Computed values

Compound  Symmetry  Case  Theory  Result
AgAlSe₂O₈  P3̄  -  r2SCAN  K/G 1.53; longitudinal sound velocity 4.06 km s⁻¹; transverse speed of sound 2.40 km s⁻¹; mean sound speed 2.66 km s⁻¹; Debye temperature θ_D 341 K; minimum phonon thermal conductivity 0.91 W/m-K
Li2Cu2TeO6  C2/m  Na substituting for Li, 1 in 8  HSE06  calculated largest energy gap near the Fermi level 3.858 eV; calculated E_gap (HOMO-LUMO) 3.858 eV; net spin magnetic moment per cell 0.000 Bohr magnetons; highest spin moment of any atom 0.744 Bohr magnetons
NaV5Te8  Cm  -  r²SCAN+rVV10  calculated direct band gap 0.26 eV; calculated band gap including spin-orbit coupling 0.00 eV
Sr₃UO₁₄Te₄  C2/c  -  HSE06  calculated energy gap 3.71 eV
C₂H₂N₈O₃Pb  C2/c  -  r²SCAN+rVV10  minimum oxygen–hydrogen bond distance d_min 0.98 Å; minimum oxygen–nitrogen bond distance d_min 1.30 Å; minimum N–N interatomic distance 1.31 Å; minimum carbon–nitrogen bond distance d_min 1.33 Å; minimum lead–oxygen bond distance d_min 2.46 Å
AgSiTeO₆  C2/c  -  r2SCAN  net magnetization 0.00 μB per atom
InS  P2/m  -  r2SCAN  net magnetization 0.00 μB per atom
Ca2YBiO6  R3  -  r²SCAN shifted to the HSE06 gap  direct absorption edge (α = 1 μm⁻¹) 3.98 eV; calculated energy difference ΔE (absorption onset minus band gap) 0.17 eV; direct absorption edge (α = 10 μm⁻¹) 4.15 eV; absorption coefficient at 589 nm from direct transitions 0.00 per μm; ideal solar conversion efficiency of a 0.5 micron thick PV cell without phonon-assisted absorption 0.0 %